DFT results

r2SCAN predicts that the 57Fe Mössbauer spectrum of CaFeCoC<sub>2</sub> (calcium iron cobalt carbide) in #119 has a Fe isomer shift δ (vs. α-Fe) of -0.07 mm/s, a quadrupolar splitting for Fe of 0.42 mm/s, an electric field gradient V<sub>zz</sub> at Fe of 2.53 ×10²¹ V/m² and a (V<sub>xx</sub> − V<sub>yy</sub>)/V<sub>zz</sub> at the Fe site of 0.00.